Computed values

- Au$_3$KLiNaP$_2$ (R3m, #160): OFR2 cell volume V (hexagonal axes, Z = 3) 520.2 Å³, volume per atom 21.67 Å³
- C$_2$SnTi$_3$ MAX phase: HSE06 cell volume V 156.6 Å³, number of atoms in the cell 12
- GeNb$_4$Se$_8$ (C2/m, #12): rVV10 cell volume V 586.0 Å³, number of atoms in the cell 26
- bismuth nickel oxide (Bi$_2$NiO$_6$) (P4$_2$/mnm, #136): r²SCAN+U+rVV10 cell volume V (18 atoms) 224.6 Å³, volume per atom 12.48 Å³
- TaWRu6 (P4/mmm): r²SCAN+SOC cell volume V (8 atoms) 114.4 Å³, volume per atom 14.30 Å³
- titanium fluoride (TiF) (P3m1, #156): r²SCAN+U+rVV10 cell volume V 54.28 Å³, number of atoms in the cell 4
- C$_5$H$_5$AgO$_4$ (P2$_1$, #4): r²SCAN+rVV10 cell volume V 587.4 Å³, number of atoms in the cell 60
- CoRh$_2$Se$_2$Te$_2$ (Imma, #74): PBEsol cell volume V 556.5 Å³, number of formula units Z 4
- L12 Ni$_3$Pd: PBEsol cell volume V 46.15 Å³, number of formula units Z 1, volume per atom 11.54 Å³
- scheelite-type BiF$_4$Li: HSE06 cell volume V (24 atoms) 314.6 Å³
- Ni(NH3)2C2O4 (C2/c): r²SCAN+U+rVV10 cell volume V 592.2 Å³, number of formula units Z 4
- thallium iron fluoride (TlFeF$_3$) (Cmmm, #65): r²SCAN+U cell volume V (Z = 2) 146.2 Å³
- yttrium copper oxide (YCu$_7$O$_{12}$) (Im$\bar{3}$, #204): r²SCAN cell volume V (40 atoms) 377.6 Å³
- Sr3(BO3)P (P63/mmc): r²SCAN cell volume V (Z = 2) 305.6 Å³
- Al$_3$InN$_3$P (P3m1, #156): PBEsol cell volume V 110.8 Å³, number of atoms in the cell 8
- Sc-Rh-Bi compound Sc$_2$RhBi (Fm$\bar{3}$m, #225): r²SCAN cell volume V (Z = 4) 326.9 Å³
- K2RuS2 (Immm): r²SCAN cell volume V (Z = 2) 248.4 Å³
- CSi$_7$ (P3m1, #156): PBEsol cell volume V 140.1 Å³, number of atoms in the cell 8
- MgAl2S4 (R-3m): r²SCAN+rVV10 cell volume V (hexagonal axes) 430.9 Å³, number of formula units Z 3
- sodium magnesium iron hydride (NaMg$_7$Fe$_4$H$_{24}$) (P$\bar{4}$3m, #215): r²SCAN cell volume V (Z = 1) 265.3 Å³
- AgF$_4$OV (P2$_1$/c, #14): PBE+U cell volume V (Z = 4) 434.0 Å³
- Ti2TcO6 (Pm): r²SCAN cell volume V 574.6 Å³, number of formula units Z 6
- GeSi (Pmma, #51): GFN1-xTB (tight binding) cell volume V (4 atoms) 92.39 Å³
- NiAs-type AlAs: r²SCAN cell volume V 72.33 Å³, number of atoms in the cell 4
- ZrAuZn2 (F-43m): LDA cell volume V 257.3 Å³, number of formula units Z 4, volume per atom 16.08 Å³
- Mg-Rh-Au compound Mg$_6$RhAu$_3$ (P2$_1$/m, #11): r²SCAN cell volume V (Z = 2) 349.4 Å³
- B$_2$Ba$_2$Fe$_2$MgO$_{18}$P$_4$ (P1, #1): r²SCAN+U cell volume V 351.8 Å³, number of formula units Z 1
- neodymium magnesium tin antimonide (NdMgSnSb) (P4/nmm, #129): r²SCAN+rVV10 cell volume V (8 atoms) 211.9 Å³, volume per atom 26.49 Å³
- spinel MoNa$_2$O$_4$: AM05 cell volume V (Z = 8) 772.6 Å³
- cesium hafnium sulfide (Cs$_2$HfS$_3$) (C2/m, #12): r²SCAN cell volume V (Z = 4) 911.5 Å³
- niobium molybdenum silicide (NbMo$_2$Si$_6$) (C222, #21): PBE cell volume V (Z = 2) 251.0 Å³, volume per atom 13.94 Å³
- Ca-La-Ni-Cu compound CaLaNiCu (Amm2, #38): SevenNet-0 (machine-learned potential) cell volume V 185.3 Å³, number of formula units Z 2